{"formula": "monolayer arsenene/Pd(110) interface", "xc": "r2SCAN+rVV10", "remark": "the sheet didn't stay whole", "work of separation without relaxation [J/m²]": 3.635, "interlayer distance [angstrom]": 1.658, "WF of the contact [eV]": 4.816}
{"formula": "monolayer GeS/In(101) interface", "xc": "r2SCAN+rVV10", "work of separation without relaxation [J/m²]": 0.490, "interlayer distance [angstrom]": 3.059, "WF of the contact [eV]": 3.949, "change in vacuum level upon adsorption of the 2D material [eV]": 0.187}
{"formula": "monolayer MoTe2 on Mg(0001)", "xc": "r2SCAN+rVV10", "work of separation without relaxation [J/m²]": 0.371, "interlayer distance [angstrom]": 3.11, "WF of the contact [eV]": 3.94, "change in vacuum level upon adsorption of the 2D material [eV]": 0.236}
{"formula": "monolayer WSe2/NbS2 interface", "xc": "r2SCAN+rVV10", "work of separation without relaxation [J/m²]": 0.379, "interlayer distance [angstrom]": 3.17, "WF of the contact [eV]": 6.29, "change in vacuum level upon adsorption of the 2D material [eV]": -0.891}
{"formula": "monolayer PdSe2/In(101) interface", "xc": "r2SCAN+rVV10", "work of separation without relaxation [J/m²]": 0.635, "interlayer distance [angstrom]": 2.68, "WF of the contact [eV]": 3.94, "change in vacuum level upon adsorption of the 2D material [eV]": 0.519}
{"formula": "monolayer MoTe2/Al(111) interface", "xc": "r2SCAN+rVV10", "work of separation without relaxation [J/m²]": 0.424, "interlayer distance [angstrom]": 3.264, "WF of the contact [eV]": 4.036}
{"formula": "monolayer MoSSe (Se side down) on TiS2", "xc": "r2SCAN+rVV10", "work of separation without relaxation [J/m²]": 0.293, "interlayer distance [angstrom]": 3.369, "WF of the contact [eV]": 5.948, "change in vacuum level upon adsorption of the 2D material [eV]": 0.188}
{"formula": "monolayer Bi2Se3/Bi(01-12) interface", "xc": "r2SCAN+rVV10", "work of separation without relaxation [J/m²]": 0.351, "interlayer distance [angstrom]": 3.271, "WF of the contact [eV]": 4.132, "change in vacuum level upon adsorption of the 2D material [eV]": 0.539}
{"formula": "monolayer α-In2Se3 (octahedral In down)/graphite interface", "xc": "r2SCAN+rVV10", "work of separation without relaxation [J/m²]": 0.304, "interlayer distance [angstrom]": 3.458, "WF of the contact [eV]": 4.314, "change in vacuum level upon adsorption of the 2D material [eV]": -0.338}
{"formula": "monolayer SnSe/Tl(0001) interface", "xc": "r2SCAN+rVV10", "work of separation without relaxation [J/m²]": 0.521, "interlayer distance [angstrom]": 3.12, "WF of the contact [eV]": 3.62, "change in vacuum level upon adsorption of the 2D material [eV]": 0.189}
{"formula": "monolayer MoSi2N4/Tl(10-10) interface", "xc": "r2SCAN+rVV10", "work of separation without relaxation [J/m²]": 0.296, "interlayer distance [angstrom]": 3.24, "WF of the contact [eV]": 3.67, "change in vacuum level upon adsorption of the 2D material [eV]": -0.0930}
{"formula": "monolayer α-In2Se3 (tetrahedral In down)/Au(111) interface", "xc": "r2SCAN+rVV10", "work of separation without relaxation [J/m²]": 0.518, "interlayer distance [angstrom]": 2.84, "WF of the contact [eV]": 5.19, "change in vacuum level upon adsorption of the 2D material [eV]": 0.657}
{"formula": "monolayer GaS/Sb(0001) interface", "xc": "r2SCAN+rVV10", "work of separation without relaxation [J/m²]": 0.201, "interlayer distance [angstrom]": 3.58, "WF of the contact [eV]": 4.21, "change in vacuum level upon adsorption of the 2D material [eV]": -0.0787}
{"formula": "monolayer InSe/RuAl(110) interface", "xc": "r2SCAN+rVV10", "remark": "the sheet didn't stay whole", "work of separation without relaxation [J/m²]": 2.236, "interlayer distance [angstrom]": 2.227, "WF of the contact [eV]": 4.830, "change in vacuum level upon adsorption of the 2D material [eV]": 0.333}
{"formula": "monolayer GeSe/Ru(11-20) interface", "xc": "r2SCAN+rVV10", "remark": "the sheet didn't stay whole", "work of separation without relaxation [J/m²]": 4.35, "WF of the contact [eV]": 4.42}
{"formula": "monolayer GaSe/Nb2CS2 interface", "xc": "r2SCAN+rVV10", "work of separation without relaxation [J/m²]": 0.267, "interlayer distance [angstrom]": 3.377, "WF of the contact [eV]": 5.793, "change in vacuum level upon adsorption of the 2D material [eV]": -0.291}